DFT results

crystal & space group & theory & remark & result \\
\hline
Ca$_2$TiSnO$_6$ & Fm-3m & SevenNet-0 (machine-learned potential) & - & unit-cell volume 504.8 Å³; number of formula units Z 4; volume per atom 12.62 Å³ \\
TiBr$_2$I$_2$ & Cmmm & r2SCAN+D3(BJ) & - & unit-cell volume (10 atoms) 322.5 Å³; volume per atom 32.25 Å³ \\
VZnCd$_2$In$_3$ & C2/m & DFT-PBEsol & - & unit-cell volume (14 atoms) 287.4 Å³; volume per atom 20.53 Å³ \\
TiMoN & R3m & PET-OMat-S (machine-learned potential) & - & unit-cell volume (hexagonal axes) 111.4 Å³; number of formula units Z 3 \\
Ta$_4$C & Pm-3m & MACE-MPA-0 (machine-learned potential) & - & unit-cell volume 80.03 Å³; number of atoms in the cell 5 \\
BaSrTi$_2$O$_6$ & R3m & MACE-MPA-0 (machine-learned potential) & - & unit-cell volume (hexagonal axes, 30 atoms) 387.7 Å³ \\
Sr$_3$Ir$_4$Si$_4$ & Immm & DFT-r2SCAN & - & unit-cell volume (22 atoms) 436.3 Å³ \\
Pt$_3$AgCu$_4$ & Pmm2 & EAM (force field) & - & unit-cell volume (8 atoms) 105.9 Å³ \\
Nb$_6$As$_5$P & P-62m & WC & - & unit-cell volume 203.5 Å³; number of atoms in the cell 12 \\
SrNiAu2 & R3m & N12 & - & unit-cell volume (hexagonal axes, Z = 3) 262.9 Å³ \\
BaTlSiH & P3m1 & PET-MAD-S 1.6 (machine-learned potential) & - & unit-cell volume (Z = 1) 96.90 Å³ \\
wurtzite GaSb & P63mc & DFT-PBEsol & - & unit-cell volume 113.4 Å³; number of atoms in the cell 4; volume per atom 28.36 Å³ \\
WGe2 & I4/mmm & DFT-r2SCAN & - & unit-cell volume (Z = 2) 90.33 Å³; volume per atom 15.06 Å³ \\
FrRaCrF5 & Pmmm & r2SCAN+U+rVV10 & - & unit-cell volume (Z = 1) 160.8 Å³; volume per atom 20.10 Å³ \\
LiAs$_4$O$_6$Cl & R-3m & r2SCAN+rVV10 & - & unit-cell volume (hexagonal axes) 624.2 Å³; number of formula units Z 3 \\
Mn$_3$Ga & Pm-3n & DFT-r2SCAN & doubtful & unit-cell volume 122.9 Å³; number of atoms in the cell 8 \\
AgBiSnS$_4$ & Imma & PET-OMAD-S (machine-learned potential) & - & unit-cell volume 667.6 Å³; number of atoms in the cell 28 \\
Tl$_2$CuSbS$_4$ & I-42m & DFT-HSE06 & - & unit-cell volume 456.2 Å³; number of formula units Z 2 \\
Pb$_6$HBr$_{13}$ & C2/m & r2SCAN+rVV10 & - & unit-cell volume (Z = 2) 1232 Å³; volume per atom 30.80 Å³ \\
K$_2$Mg(CO$_3$)$_2$ & P6$_3$mc & r2SCAN+rVV10 & - & unit-cell volume 268.2 Å³; number of atoms in the cell 22 \\
cubic CsPbF$_3$ & Pm-3m & DFT-r2SCAN & - & unit-cell volume (Z = 1) 112.8 Å³ \\
Sc2Co & I4/mcm & optB86b-vdW & - & unit-cell volume (12 atoms) 217.0 Å³ \\
Sn$_2$Si$_4$C$_5$Ge & Cm & PET-OMAD-S (machine-learned potential) & - & unit-cell volume (24 atoms) 325.4 Å³ \\
Cu$_6$Ga$_2$BiSb & P-6m2 & DFT (LDA) & - & unit-cell volume 158.6 Å³; number of formula units Z 1 \\
Cd$_2$Ge$_2$N$_3$Cl$_3$ & R3 & DFT-r2SCAN & - & unit-cell volume (hexagonal axes) 502.3 Å³; number of formula units Z 3 \\
MnPtNi$_2$N & P4/mmm & DFT-PBEsol & - & unit-cell volume 54.21 Å³; number of atoms in the cell 5 \\
Cs$_2$CuAuCl$_6$ & I4/mmm & DFT-HSE06 & - & unit-cell volume 617.8 Å³; number of formula units Z 2 \\
VMoN2 & P-3m1 & MACE-MPA-0 (machine-learned potential) & - & unit-cell volume 152.4 Å³; number of formula units Z 4 \\
Rb2LuCuCl6 & Fm-3m & r2SCAN+rVV10 & - & unit-cell volume 1037 Å³; number of formula units Z 4 \\
VInSbF$_6$ & P3 & DFT-PBEsol & doubtful: two programs disagree under PBEsol & unit-cell volume 157.5 Å³; number of formula units Z 1 \\
LiV$_3$O$_6$ & P1 & r2SCAN+U & - & unit-cell volume (10 atoms) 97.80 Å³ \\
Ag$_5$TiS$_4$ & P-1 & r2SCAN+rVV10 & - & unit-cell volume 382.8 Å³; number of atoms in the cell 20 \\